Computed values

Crystal & Space group & System & Functional & Result \\
\hline
BaMg6In2 & P4/mmm & - & r²SCAN & single-crystal elastic constant C11 77.0 GPa; single-crystal elastic constant C12 5.1 GPa; single-crystal elastic constant C13 31.8 GPa; single-crystal elastic constant C33 42.4 GPa; single-crystal elastic constant C44 33.7 GPa; single-crystal elastic constant C66 20.2 GPa \\
CdZnO$_2$ & No. 33 & point defect O$_{i}$ & r2SCAN with HSE06 band edges & unpaired-electron count n$_{unp}$ at a net charge of +1 1; unpaired-electron count n$_{unp}$ at a net charge of 0 0.00 \\